According to HSE, AuGaTe2 (I-42d) has a conventional cell volume of 481.1 Å³ and a number of formula units Z of 4.
At the MACE-MPA-0 (machine-learned potential) level, Sn3GeO8 (I-42m) shows a volume of the unit cell of 269.1 Å³ and a number of formula units Z of 2.
According to SevenNet-0 (machine-learned potential), PbFe2SnO6 (P4/mmm) has a cell volume (10 atoms) of 119.1 Å³ and a volume per atom of 11.91 Å³.
According to r²SCAN, LaPdPt2Ga2 (Cmmm) has a unit-cell volume (Z = 2) of 219.6 Å³.